Computed values

Crystal	Space group	System	Theory	Result
La$_3$YRu$_4$Pb$_4$Si$_4$	Cm	-	DFT (r2SCAN)	volume per atom 22.1 A^3/atom
Ca$_2$MnI$_6$	P-31m	-	DFT (LDA)	maximum spin magnetic moment on a single atom 4.287 μ_B
NiZrWN$_4$	P1	-	DFT (r2SCAN)	ΔH$_f$ -0.72 eV/atom
C$_5$H$_{11}$Cl$_2$N$_3$	P2$_1$	-	r2SCAN+rVV10	band-gap shift per unit pressure -72.3 meV/GPa; calculated V(dE_g/dV) 1.12 eV; calculated direct-gap volume deformation potential a$_V$ 1.00 eV; bulk modulus of elasticity 15.4 GPa
La$_2$Au$_3$ZnGe$_4$	P-4m2	-	DFT (r2SCAN)	bare Drude plasma energy 3.94 eV; lowest bare plasma energy over all polarisations 2.96 eV; lowest-energy plasmon 13.07 eV; solar absorptance of an opaque sample 42 %; fraction of daylight transmitted by a 10-nm-thick film 20 %; bandwidth of hyperbolic dispersion 0.00 eV
SrAuAs	Cmcm	-	optPBE-vdW	volume per atom 25.6 A^3/atom
Pd$_5$ZnSe	P4/mmm	-	hybrid DFT (HSE06)	volume per atom 15.6 A^3/atom
Gd$_2$W$_4$O$_{15}$	P2$_1$/c	-	DFT (r2SCAN)	stiffness matrix element C$_{46}$ -4.5 GPa
BiMnSnO$_6$	P4$_2$nm	-	DFT (r2SCAN)	calculated min. direct gap 0.28 eV; calculated E$_g$^SOC 0.11 eV
BaLa$_{14}$Y	Amm2	-	DFT (r2SCAN)	ω$_p$ 2.30 eV; Fermi velocity v$_F$ (rms) 2.77 ×10⁵ m/s; product of electrical resistivity ρ and carrier mean free path λ 28.4 ×10⁻¹⁶ Ω m²; ħω_p,min 1.91 eV; max. plasma freq. 2.48 eV; resistivity scaling figure of merit ρλ for the best axis 24.1 ×10⁻¹⁶ Ω m²
Fm-3m CaS(100) on P4/nmm LaSF(001), fit 2	-	-	r2SCAN+rVV10 with HSE06 band edges	ΔE$_v$ (CaS relative to LaSF) 1.20 eV; ΔE$_c$ (CaS relative to LaSF) 2.24 eV
Al(OH)3	P212121	electrons	r2SCAN + SOC	maximum S²σ/τ at 300 K 2.7 ×10¹⁰ W/(m K² s); maximum S²σ/τ at 600 K 7.6 ×10¹⁰ W/(m K² s); maximum S²σ/τ at 900 K 14 ×10¹⁰ W/(m K² s)
TiGeO$_4$	C2/m	-	evGW0@r2SCAN	calculated bandgap 5.06 eV
NaSrHfNbO6	F-43m	-	DFT (r2SCAN)	net magnetization 0.00 μB/atom
Co2NiRh	I4/mmm	-	DFT (r2SCAN)	Co local moment 2.16 μ_B; Ni local moment 0.85 μ_B; Rh local moment 0.88 μ_B
MnV$_2$Te$_4$	C2/m	-	DFT (r2SCAN)	electric field gradient (EFG) V$_{zz}$ at manganese nuclei -1.40 ×10²¹ V/m²; EFG asymmetry parameter η at the Mn site 0.44; Mn quadrupolar coupling magnitude 11.2 MHz; highest Mn NQR frequency 3.24 MHz; electric field gradient (EFG) V$_{zz}$ at vanadium nuclei 2.17 ×10²¹ V/m²; EFG asymmetry parameter η at the V site 0.14